r2SCAN predicts that Be2MnPuH8 (P-31m) has an electron occupation of the 1s subshell per hydrogen atom of 1.0 and a barycentre of the filled part of the H 1s band referenced to the valence band edge E_v of -5.43 eV. r2SCAN gives In2CuSc3 (P4/mmm) an electron occupation of the 5p subshell per indium atom of 2.5 and a DOS-weighted average of E − E_F over occupied In 5p states of -2.58 eV. r2SCAN+rVV10 gives BGGSe (P1) an electron occupation of the 5p subshell per barium atom of 6.0, a barycentre of the filled part of the Ba 5p band referenced to the valence band edge E_v of -12.87 eV, an electron occupation of the 4s subshell per gallium atom of 1.0, a barycentre of the filled part of the Ga 4s band referenced to the valence band edge E_v of -7.00 eV, an electron occupation of the 4p subshell per gallium atom of 1.8 and an electron occupation of the 4s subshell per germanium atom of 1.3. r2SCAN+rVV10 gives Bi2PdCs2 (Cmcm) an electron occupation of the 6p subshell per bismuth atom of 3.8 and a barycentre of the filled part of the Bi 6p band referenced to the valence band edge E_v of -1.48 eV. r2SCAN+rVV10 gives Rb4TlBr6 (P4/mnc) an electron occupation of the 4p subshell per rubidium atom of 6.0, a DOS-weighted average of E − E_F over occupied Rb 4p states of -10.43 eV, an electron occupation of the 6s subshell per thallium atom of 1.6, a DOS-weighted average of E − E_F over occupied Tl 6s states of -4.94 eV, an electron occupation of the 6p subshell per thallium atom of 1.2 and an electron occupation of the 4p subshell per bromine atom of 5.6. r2SCAN gives Zr4C2As (Cmcm) an electron occupation of the 4d subshell per zirconium atom of 2.9, an electron occupation of the 2p subshell per carbon atom of 3.3, a DOS-weighted average of E − E_F over occupied C 2p states of -3.11 eV, an electron occupation of the 4s subshell per arsenic atom of 1.5, a DOS-weighted average of E − E_F over occupied As 4s states of -11.92 eV and an electron occupation of the 4p subshell per arsenic atom of 3.8. r2SCAN+rVV10 predicts that Na2LiZnBr5 (Cmc21) has an electron occupation of the 3d subshell per zinc atom of 10, a barycentre of the filled part of the Zn 3d band referenced to the valence band edge E_v of -5.75 eV, an electron occupation of the 4p subshell per bromine atom of 5.7 and a barycentre of the filled part of the Br 4p band referenced to the valence band edge E_v of -1.38 eV. r2SCAN gives GaZn3La (I4mm) an electron occupation of the 5d subshell per lanthanum atom of 2.6, a DOS-weighted average of E − E_F over occupied La 5d states of -1.97 eV, an electron occupation of the 4f subshell per lanthanum atom of 0.2, a DOS-weighted average of E − E_F over occupied La 4f states of -1.47 eV, an electron occupation of the 3d subshell per zinc atom of 9.9 and a DOS-weighted average of E − E_F over occupied Zn 3d states of -7.31 eV.